PET-OMat-S (machine-learned potential) predicts that AlAs (I-4m2) has a unit-cell volume (Z = 2) of 94.21 Å³.